Computed values

With r2SCAN meta-GGA, we obtain for Zn2CdO3 [Cc] an average total dielectric constant (electronic + ionic) of 10.6, a mean polar optical phonon energy of 63 meV and an average phonon energy of 37 meV.